Computed values

When BaFeN₂ in Cmce is calculated with DFT (r2SCAN), the one-dimensional rms displacement of Ba atoms at 298 K is 0.097 angstrom, the one-dimensional rms displacement of Fe atoms at 298 K is 0.080 angstrom and the one-dimensional rms displacement of N atoms at 298 K is 0.107 angstrom.